Computed values

CrSn3Br2Cl6 (C2/m, #12); r2SCAN+U+rVV10 shifted to the HSE06 gap; refractive index extrapolated to infinite wavelength 2.12; clamped-ion dielectric permittivity ε(∞) 4.50; index of refraction at 589 nm 2.24; static electronic birefringence 0.123; birefringence at 589 nm 0.148; direct absorption edge (α = 1 μm⁻¹) 2.45 eV
Mg5Rh2 (R-3m); r²SCAN (remark: metallic, and in good metals electrons carry most of the heat); bulk/shear modulus ratio 1.88; vl 5.24 km s⁻¹; shear-wave speed cs 2.93 km s⁻¹; average speed of sound 3.26 km s⁻¹; Debye temperature (ΘD) 375 K; theoretical minimum κL 0.92 W/(m·K)
La5Ir2Ge (I4/mcm, #140); r²SCAN; DOS at the Fermi level (SOC included) 0.85 per eV per atom
ScCo3P2 (C2/m, #12); r²SCAN; G-modulus 117 GPa; elastic modulus (E) 295 GPa; Poisson ratio 0.26; ρ 6.52 g/cm³; hydrostatic bulk modulus 206 GPa; universal anisotropy index (5G_V/GR + KV/KR − 6) 0.16
ordered In0.5Al0.5S (C2/c, #15); r2SCAN+SOC; valence-band spin splitting 0.00 meV; spin-splitting parameter α of the valence band 0.00 eV Å; spin-orbit-induced spin splitting in the conduction band 0.00 meV; CB spin-splitting coefficient α 0.00 eV Å
ZrTiSi (Fmmm, #69); PET-OMat-S (machine-learned potential) (remark: without LO-TO splitting); highest-frequency Γ mode without LO–TO splitting 365 cm^-1
Pnma Sb2Se3(100) on Pnma YCuS2(100); r2SCAN+rVV10 with HSE06 band edges; VBM of Sb2Se3 relative to YCuS2 0.321 eV; CBM of Sb2Se3 relative to YCuS2 -0.990 eV
MgNbIr2 (P4/mmm); r²SCAN; stiffness matrix element C11 265 GPa; stiffness matrix element C12 144 GPa; stiffness matrix element C13 137 GPa; stiffness matrix element C33 222 GPa; stiffness matrix element C44 104 GPa; stiffness matrix element C66 94.8 GPa
Rb3LaBr6 (P21/c); r2SCAN+rVV10; volume per atom 39.6 Å^3/atom
CaSn2O5 (Cmcm, #63); r²SCAN; mean force-constant self-term for Ca 191 N/m; mean force-constant self-term for Sn 390 N/m; mean force-constant self-term for O 209 N/m
CuSe2(010) (Pnnm) on top of BaSe(100) (Fm-3m); r2SCAN+rVV10 with HSE06 band edges (remark: this method failed a lab check: a barrier's change between two metals on one substrate); Schottky barrier Φn 2.09 eV; Schottky barrier Φp 0.57 eV
ordered Mg0.5Cd0.5Se (I-42d, #122); r2SCAN+rVV10 and r2SCAN; Fröhlich coupling constant α for electrons 0.626; stabilisation energy of the electron polaron 19 meV; e⁻ polaron eff. mass 0.19 mₑ; hole Fröhlich coupling constant 1.52; hole polaron binding energy 46 meV; mean polar LO phonon energy 30 meV
TaTi5C3N3 (P4mm, #99); r²SCAN; electron-phonon resistivity at 300 K 25.1 uOhm cm
LaYO3(001) (Pnma) grown on InAs(110) (F-43m); r2SCAN+rVV10; work of interfacial separation 1.30 J/m2; shortest interatomic distance across the interface 2.16 Å; dipole potential step across the interface -1.51 eV
a-Ge47Te53 (at.%); r2SCAN+rVV10 (remark: a learned potential made the glass); vibrational specific heat (harmonic, T = 500 K) 0.242 kJ/(kg K); vibrational specific heat (harmonic, T = 600 K) 0.243 kJ/(kg K)
Ti9N (R-3m, #166), u: 3.7, double counting: fixed, bands: pbesol, kelvin: 600; PBEsol+DMFT at 600 K with U = 3.7 eV and a fixed double counting, paramagnetic; Eg (DMFT, paramagnetic) 0.0 eV; m*/m_DFT from DMFT 1.24; γ_DMFT per f.u. 43.9 mJ/(mol K²); maximum persistent local magnetic moment along one axis in the paramagnetic state (DMFT) 0.27 μB; maximum instantaneous local moment along a single axis (DMFT) 1.70 μB
Rb2RhU3O12 (R-3m, #166); r²SCAN; mn* parallel to the (001) plane 28 mₑ; electron effective mass me* along the c direction 18 mₑ
ErAuAl (Pnma); r²SCAN; stiffness matrix element C44 74.1 GPa; stiffness matrix element C55 42.7 GPa; stiffness matrix element C66 47.4 GPa
Pb2STe (Pmn21); rVV10 (remark: without LO-TO splitting); highest-frequency Γ mode without LO–TO splitting 173 cm^-1
Sr3Zn9Ga2 (Immm, #71); r²SCAN; Re(ε) at 633 nm -11; imaginary permittivity ε″ at 633 nm 23
C8H12F6N4O6S2Zn (P-1); r2SCAN+rVV10; formation energy -0.72 eV atom⁻¹
La2Pt3GaSn4 (P-4m2, #115); r²SCAN; shortest Pt–Sn distance 2.60 Å; shortest Ga–Sn distance 2.72 Å; shortest La–Sn distance 3.48 Å
Zr3Te2Se (R32); GGA-PBEsol (remark: without LO-TO splitting); highest-frequency Γ mode without LO–TO splitting 237 cm^-1
PaCl4 (100) surface (I41/amd, #141), top layer Cl, then PaCl2; r2SCAN+rVV10; calculated surface bandgap Eg 0.33 eV